hexagonal GdInO3 was studied in PBEsol (remark: signs depend on the cell's orientation), where its piezoelectric tensor component e15 equals 0.02 C/m2, its piezoelectric tensor component e31 equals -0.06 C/m2 and its piezoelectric tensor component e33 equals 0.05 C/m2.
Ga3SiCN3 (space group Pm, No. 6) was studied in r2SCAN (remark: signs depend on the cell's orientation), where its piezoelectric tensor component e31 equals -0.05 C/m2, its piezoelectric tensor component e32 equals -0.17 C/m2, its piezoelectric tensor component e33 equals -0.07 C/m2 and its piezoelectric tensor component e35 equals -0.26 C/m2.
AgScSe2 (space group P2_12_12_1, No. 19) was studied in r2SCAN (remark: signs depend on the cell's orientation), where its piezoelectric tensor component e14 equals -0.10 C/m2, its piezoelectric tensor component e25 equals -0.09 C/m2 and its piezoelectric tensor component e36 equals -0.19 C/m2.
SrCaGe2N4 (space group I-4) was studied in r2SCAN (remark: signs depend on the cell's orientation), where its piezoelectric tensor component e14 equals 0.54 C/m2, its piezoelectric tensor component e15 equals 0.24 C/m2, its piezoelectric tensor component e31 equals 0.34 C/m2 and its piezoelectric tensor component e36 equals 2.42 C/m2.
Within r2SCAN, Pb3Zn3WO6(PO4)2 (space group P321, No. 150) (remark: signs depend on the cell's orientation) is found to have a piezoelectric tensor component e11 of 0.60 C/m2 and a piezoelectric tensor component e14 of -0.05 C/m2.
Within r2SCAN+rVV10 and r2SCAN, MgHgTe2 (space group R3m, No. 160) (remark: signs depend on the cell's orientation) is found to have a piezoelectric tensor component e15 of 0.01 C/m2, a piezoelectric tensor component e22 of 0.11 C/m2, a piezoelectric tensor component e31 of 0.09 C/m2 and a piezoelectric tensor component e33 of -0.20 C/m2.
Within r2SCAN+U and HSE06, Bi4FeAl7O18 (space group P2, No. 3) (remark: signs depend on the cell's orientation) is found to have a piezoelectric tensor component e14 of 0.02 C/m2, a piezoelectric tensor component e16 of 0.04 C/m2, a piezoelectric tensor component e21 of 0.06 C/m2, a piezoelectric tensor component e22 of 0.05 C/m2, a piezoelectric tensor component e23 of 0.04 C/m2 and a piezoelectric tensor component e25 of 0.03 C/m2.
Within r2SCAN+rVV10 and r2SCAN, MgIn2SnAs4 (space group I-42m) (remark: signs depend on the cell's orientation) is found to have a piezoelectric tensor component e14 of 0.01 C/m2 and a piezoelectric tensor component e36 of 0.00 C/m2.